[r2SCAN+rVV10 shifted to the HSE06 gap] HgCdTe₂ (mercury cadmium telluride) (space group #156): long-wavelength refractive index = 3.07, electronic dielectric constant = 9.44, 589 nm refractive index = 3.19, long-wavelength refractive-index anisotropy = 0.083, birefringence at a wavelength of 589 nm = 0.001, direct absorption onset at α = 1 μm⁻¹ = 0.66 eV
[PBEsol] Cs3Rb5S4 (space group Pm): minimum optical phonon frequency ω_min at the Γ point (imaginary modes negative) = 27.37 cm⁻¹, ⟨ε∞⟩ = 3.847, direction-averaged n(0) = 1.962
[HSE06] melt-quenched amorphous O₀.₆₆₆₇Ti₀.₃₃₃₃, substitutional iridium impurity at the titanium site, mean value for the sites sampled (remark: this method failed its lab check; a learned potential made the glass): effective correlation energy U_eff at q = 0 = 0.36 eV, effective correlation energy U_eff at q = -1 = 1.16 eV, effective correlation energy U_eff at q = -2 = -0.01 eV
[PBEsol] Ta6C5 (space group C2/m), -2% biaxial strain in the (001) plane: density of states within about 0.4 eV of the Fermi energy = 0.311 states/eV per atom, energy difference ΔE with respect to the unstrained lattice = 16.26 meV/atom, average in-plane normal stress (+ tensile, − compressive) = -11.37 GPa
[r2SCAN] wollastonite (calcium metasilicate) (space group #2): enthalpy of formation = -3.28 eV atom⁻¹; vs observed: formation enthalpy -1635 kJ/mol (triclinic)
[derived from VASP (r2SCAN) and from the RPA on formation and cohesion (on r2SCAN's orbitals)] Y3ZrO6 (space group R-3): absolute difference between the RPA and DFT formation energies = 0.01 eV atom⁻¹
[r2SCAN] cubic chromium nitride, (001) slab: E_vac − EF = 3.57 eV
[HSE06] T′-phase lanthanum cuprate, 3d5/2 core orbital of lanthanum: core-electron binding energy (CEBE) measured from the VB top = 826.54 eV
[r2SCAN] Ce₂Co₁₂P₇ (cerium cobalt phosphide) (space group #174): fractional change in magnetic moment per fractional change in volume = 1.99, bulk modulus −V(∂P/∂V) = 201 GPa
[r2SCAN+rVV10 with HSE06 band edges] wurtzite magnesium selenide (space group #186), substitutional arsenic impurity at the selenium site: E_ZPL (electron capture, initial charge 0) = 2.13 eV, relaxation energy for electron capture in charge state 0 = 0.55 eV, average phonon energy ⟨ħω⟩ for electron trapping at a defect of charge 0 = 32 meV, Huang–Rhys factor S (lower bound, electron capture, q = 0) = 17.1, classical CC-diagram barrier to nonradiative electron trapping by a defect of charge 0 = 1.12 eV, vertical emission energy for radiative electron capture by the 0 state = 1.57 eV
[PBEsol+DMFT] half-Heusler MnRhSb: largest local d moment surviving at long times in the paramagnet = 3.800 μB, maximum equal-time d-shell moment = 3.923 μB
[PBEsol] intermetallic Ce₂Pt₄ZnAl₃ (space group #115): enthalpy of formation = -0.92 eV atom⁻¹